Calculated properties

## MgCd2O3 [Cmc21, No. 36]
MACE-MPA-0 (machine-learned potential) results
volume of the conventional unit cell: 365.2 Å³
number of formula units Z: 4

## NaH [Fm-3m, No. 225]
WC results
cell volume V (8 atoms): 111.4 Å³

## Na2FeCoAs2 [P-4m2, No. 115]
PET-OMat-S (machine-learned potential) results
conventional cell volume: 106.8 Å³
number of formula units Z: 1

## KHF2 [R-3m]
DFT-PBEsol results
conventional cell volume (hexagonal axes): 202.8 Å³
number of formula units Z: 3

## CaZn2 [P63/mmc, No. 194]
DFT-r2SCAN results
cell volume V (12 atoms): 233.6 Å³

## La2Zn5Sn3 [P-4m2, No. 115]
DFT-PBEsol results
volume of the unit cell (Z = 1): 220.4 Å³

## Cs2PbSnCl6 [P4/mmm, No. 123]
PET-OMat-S (machine-learned potential) results
unit-cell volume: 367.9 Å³
number of atoms in the cell: 10

## NaPF6 [R-3, No. 148]
DFT-r2SCAN results
unit cell volume (hexagonal axes, Z = 3): 302.2 Å³

## BaLa5Ga3 [P21/m]
DFT-r2SCAN results
unit cell volume: 1157 Å³
number of atoms in the cell: 36
volume per atom: 32.15 Å³

## VOsB8 [P21212]
DFT-PBE results
cell volume (20 atoms): 160.8 Å³

## Mn2Ni4Zn3 [C2/m, No. 12]
DFT-PBEsol results
cell volume V: 208.8 Å³
number of atoms in the cell: 18

## La2FeSnO6 [R-3]
DFT-r2SCAN results
remark: not the ground state
unit cell volume (hexagonal axes): 392.2 Å³
number of atoms in the cell: 30
volume per atom: 13.07 Å³

## Y2Cu2MgS5 [Cmcm]
r²SCAN+rVV10 results
conventional cell volume (Z = 4): 816.4 Å³
volume per atom: 20.41 Å³

## Sn2Si7C3 [Cm]
DFT-r2SCAN results
volume of the conventional unit cell (Z = 2): 396.4 Å³

## BaMgAlSn2 [I-4m2]
DFT-r2SCAN results
unit cell volume: 284.8 Å³
number of atoms in the cell: 10

## Cs2PbSeSO8 [R3m, No. 160]
DFT-r2SCAN results
unit cell volume (hexagonal axes, 39 atoms): 679.0 Å³

## H4SeO3Cl2 [P1, No. 1]
r²SCAN+D4 results
unit cell volume (10 atoms): 165.0 Å³

## Hf3NbAlSi3 [Pm, No. 6]
DFT (LDA) results
volume of the unit cell: 130.5 Å³
number of formula units Z: 1

## MgCuSn [F-43m, No. 216]
DFT-PBE results
cell volume V: 243.9 Å³
number of formula units Z: 4

## L10 CoPt [P4/mmm]
SevenNet-0 (machine-learned potential) results
volume of the conventional unit cell: 27.16 Å³
number of atoms in the cell: 2

## Ba4Cu5Ag [P21/m, No. 11]
DFT-r2SCAN results
conventional cell volume (20 atoms): 580.6 Å³

## ThMg2Si2 [P4/mmm, No. 123]
DFT-r2SCAN results
volume of the conventional unit cell: 103.5 Å³
number of atoms in the cell: 5
volume per atom: 20.69 Å³

## CeCuGe [P63/mmc, No. 194]
DFT-HSE06 results
cell volume V: 129.2 Å³
number of atoms in the cell: 6

## EuCuTeF [P4/nmm, No. 129]
vdW-DF2 results
volume of the conventional unit cell (8 atoms): 180.0 Å³
volume per atom: 22.50 Å³

## CoRuSi [P4/nmm, No. 129]
DFT-r2SCAN results
conventional cell volume: 73.20 Å³
number of formula units Z: 2

## CoNiGe2 [Pmn21, No. 31]
PW91 results
cell volume V (8 atoms): 108.7 Å³

## HfTiNiSi3 [Amm2]
MACE-MPA-0 (machine-learned potential) results
unit cell volume (12 atoms): 179.0 Å³

## Fe2Co3Ga [P4/mmm, No. 123]
DFT-PBE results
unit cell volume (6 atoms): 70.12 Å³
volume per atom: 11.69 Å³

## Mg3SSe2 [P-3m1, No. 164]
DFT (LDA) results
cell volume V (Z = 1): 115.0 Å³

## NiSi2Se5F [P1, No. 1]
r²SCAN+rVV10 results
unit cell volume (Z = 8): 1712 Å³

## AgInSe2 [R3m, No. 160]
DFT-PBEsol results
conventional cell volume (hexagonal axes, Z = 3): 329.8 Å³

## beta-PrZnPO [R-3m]
DFT-r2SCAN results
unit cell volume (hexagonal axes): 435.4 Å³
number of formula units Z: 6
volume per atom: 18.14 Å³